First-principles data

| compound | space group | functional | result |
|---|---|---|---|
| In3Ga2As5 | R3m | DFT (PBEsol) | lowest optical phonon frequency at Γ (imaginary shown as negative) 32.85 cm⁻¹ |
| SrAu2ZnSn | I-4m2 | DFT (PBEsol) | lowest optical phonon frequency at Γ (imaginary shown as negative) 45.41 cm⁻¹; phonon resistivity ρ_ph perpendicular to c at T = 300 K 24.18 μΩ cm; phonon-limited electrical resistivity ρ_c at 300 K 36.88 μΩ cm; e-ph coupling constant 0.657; electron mean free path λ (300 K) 5.126 nm |
| MgHgS2 | R-3m | HSE06 hybrid DFT | lowest optical phonon frequency at Γ (imaginary shown as negative) 84.15 cm⁻¹ |
| Zn3CdS4 | Amm2 | DFT (PBEsol) | lowest optical phonon frequency at Γ (imaginary shown as negative) 25.58 cm⁻¹ |